CdPb3SeTe3 [Amm2, #38] was studied in BLYP (remark: doubtful: it relaxed to a cell whose proportions differ from the given one's by over 8%), where its cell volume V equals 633.0 Å³ and its number of atoms in the cell equals 16.
Within MACE-MPA-0 (machine-learned potential), AlIn2Cu3O6 [C2/m, #12] is found to have a cell volume V (Z = 2) of 310.8 Å³ and a volume per atom of 12.95 Å³.
In2AlGaSe4 [I-42m] was studied in r²SCAN, where its volume of the unit cell equals 417.2 Å³, its number of formula units Z equals 2 and its volume per atom equals 26.07 Å³.
SnCdPbTe3 [Imm2, #44] was studied in GGA-PBEsol, where its unit cell volume equals 365.3 Å³, its number of atoms in the cell equals 12 and its volume per atom equals 30.44 Å³.
OsPS [P21/c, #14] was studied in r²SCAN, where its unit cell volume equals 182.3 Å³ and its number of formula units Z equals 4.
Sn2LaNaO6 [P4/mmm, #123] was studied in MACE-MPA-0 (machine-learned potential), where its unit-cell volume (10 atoms) equals 135.9 Å³.
fluorite hafnia was studied in MACE-MPA-0 (machine-learned potential), where its unit-cell volume (Z = 4) equals 130.5 Å³.
GaCdS2Cl [P2/m, #10] was studied in MACE-MPA-0 (machine-learned potential), where its unit cell volume equals 121.6 Å³ and its number of atoms in the cell equals 5.